DFT results

r2SCAN+D3(BJ)-ATM gives C$_{5}$H$_{5}$ClIP (space group P2$_{1}$/m) a formation energy of 0.0 eV/atom.

r2SCAN gives SrY2Ag (space group P4mm) a formation energy of -0.1 eV/atom.

PBEsol+D3 gives Ga$_{7}$P$_{5}$Sb$_{2}$ (space group R3m) (remark: doubtful: it includes the strain energy of another functional's geometry) a formation energy of -0.3 eV/atom.

r2SCAN+rVV10 predicts that LiScSe$_{2}$ (space group Fd$\bar{3}$m) has a formation energy of -1.8 eV/atom.

r2SCAN+U gives rhombohedral PrMn$_{7}$O$_{12}$ a formation energy of -2.3 eV/atom.

PET-OMat-S (machine-learned potential) predicts that WIr$_{4}$Ag$_{3}$ (space group I4/mmm) has a formation energy of 0.3 eV/atom.

r2SCAN gives BaGa$_{2}$O$_{4}$ (space group Fd$\bar{3}$m) a formation energy of -2.1 eV/atom.

r2SCAN predicts that Nb4InGeC2 (space group P-6m2) has a formation energy of -0.6 eV/atom.